Computed values

formula & functional & interfacial energy per unit area (γ$_{int}$) [J/m²] \\
\hline
CoSi$_2$ on top of Si(110), with segregated Sb & r²SCAN & 1.22 \\
NiSi$_2$ on top of 6H-SiC(000$\bar{1}$) & r²SCAN & 1.59 \\
PdGa$_5$ on top of ZnSe(001) & r²SCAN & 0.49 \\
HfGa$_3$ on top of 6H-SiC(000$\bar{1}$) & r²SCAN & 1.65 \\
TiSi on top of β-Ga$_2$O$_3$($\bar{2}$01) & r²SCAN & -0.67 \\
Pt on β-Ga2O3(100) & r²SCAN & 2.19 \\
WSi2 on Si(111), with segregated Pt & r²SCAN & 1.24 \\
Hf$_2$Si on top of AlN(10$\bar{1}$0) & r²SCAN & 2.10 \\
Sr on top of AlP(110) & r²SCAN & -0.93 \\
Ti on top of ZnS(001) & r²SCAN & -1.67 \\
Zr$_5$Si$_3$ on top of Si(110), with segregated La & r²SCAN & 0.33 \\
NbIr on top of ZnO(000$\bar{1}$) & r²SCAN & -1.20 \\